Calculated properties

With DFT-r2SCAN, we obtain for Y₂Mg₃Au₂ [C2/m] a distance to the convex hull of 22 meV atom⁻¹, a cohesive energy E_c of 3.50 eV/atom, a density of states at the Fermi energy of 0.49 per eV per atom, an unenhanced Sommerfeld coefficient γ of 8.05 mJ/(mol K²), a crystal density of 6.74 g/cc and a ΔE_f with SOC of -0.635 eV/atom.

Calculations on Tb₃Mn₃Ga₂Si [P6̄2m] with DFT-r2SCAN yield a distance to the convex hull of 30 meV atom⁻¹, a density of states at the Fermi energy of 0.46 per eV per atom, an unenhanced Sommerfeld coefficient γ of 9.81 mJ/(mol K²), a crystal density of 7.39 g/cc and a net moment of the non-4f electrons of 0.00 μB per formula unit.

Calculations on the Co₂Al₃(101̄1) surface [R3̄m] (7.1 Å film) with PBEsol+DMFT yield a Sommerfeld coefficient γ of 29.985 mJ/(mol K²).

With DFT-r2SCAN, we obtain for rhombohedral NdOF [R-3m] a Cv (T = 50 K) of 10.2 J/(mol K), a Cv (T = 100 K) of 29.7 J/(mol K), a Cv (T = 200 K) of 53.7 J/(mol K), a Cv (T = 298 K) of 63.6 J/(mol K), a Cv (T = 600 K) of 71.7 J/(mol K) and a Cv (T = 1000 K) of 73.8 J/(mol K).

With r2SCAN+rVV10, we obtain for La₆IrP₂Se₃ [C2/m] a distance to the convex hull of 26 meV atom⁻¹, a cohesive energy E_c of 5.92 eV/atom, a density of states at the Fermi energy of 0.46 per eV per atom, an unenhanced Sommerfeld coefficient γ of 13.0 mJ/(mol K²), a crystal density of 6.59 g/cc and a ΔE_f with SOC of -1.895 eV/atom.

With PBEsol+DMFT, we obtain for a slab cut parallel to the (101̄1) plane of HfB₂ (about 15 Å thick, with Ti for the outermost Hf) a Sommerfeld coefficient γ of 1.461 mJ/(mol K²).

With PBEsol+DMFT, we obtain for Ni₂Co₃Pd [P6̄m2] (-1.5% biaxial strain in the (11-20) plane) a Sommerfeld coefficient γ of 152.04 mJ/(mol K²).

With r2SCAN+rVV10, we obtain for In₃Sn₃Se₈ [R3̄m] a distance to the convex hull of 108 meV atom⁻¹, a cohesive energy E_c of 3.33 eV/atom, a density of states at the Fermi energy of 0.48 per eV per atom, an unenhanced Sommerfeld coefficient γ of 16.0 mJ/(mol K²), a crystal density of 5.56 g/cc and a ΔE_f with SOC of -0.466 eV/atom.

With r2SCAN+rVV10, we obtain for PtF₄ [P2/c] an entropy of lattice vibrations at 50 K of 17.0 J/(mol K), an entropy of lattice vibrations at 100 K of 41.5 J/(mol K), an entropy of lattice vibrations at 200 K of 86.0 J/(mol K), an entropy of lattice vibrations at 298 K of 122.0 J/(mol K), an entropy of lattice vibrations at 600 K of 198.0 J/(mol K) and an entropy of lattice vibrations at 1000 K of 259.5 J/(mol K).

With DFT-r2SCAN, we obtain for Zr₃Cu [Imm2] a distance to the convex hull of 63 meV atom⁻¹, a cohesive energy E_c of 5.27 eV/atom, a density of states at the Fermi energy of 0.83 per eV per atom, an unenhanced Sommerfeld coefficient γ of 7.80 mJ/(mol K²) and a crystal density of 6.89 g/cc.

Calculations on Er₂Al₃N₅ [Pmn2₁] with PET-OMat, harmonic, at constant volume, on a structure that the potential relaxed and DFT didn't yield a harmonic heat capacity at 298 K by a learned potential of 178 J/(mol K).

With DFT-r2SCAN, we obtain for CoRhSb₂ [Pmma] a distance to the convex hull of 126 meV atom⁻¹, a cohesive energy E_c of 4.07 eV/atom, a density of states at the Fermi energy of 0.46 per eV per atom, an unenhanced Sommerfeld coefficient γ of 4.40 mJ/(mol K²), a crystal density of 9.30 g/cc and a ΔE_f with SOC of -0.247 eV/atom.